Formula; Space group; Functional; Seebeck coefficient with 10²¹ holes per cm³ at 600 K, with scattering in proportion to the density of states [μV/K]
Zn₄CdS₅; R3m; Boltzmann transport with scattering in proportion to the density of states (r2SCAN's bands fitted to HSE06's, with spin-orbit coupling); 40